Task: estimate the revTPSS result for russellite WBi₂O₆.
Answer: volume of the unit cell (Z = 4) 490.0 Å³

Q: What does PBEsol give for InScZnO4 [R3m]?
A: The unit cell volume (hexagonal axes, Z = 3) is 264.6 Å³.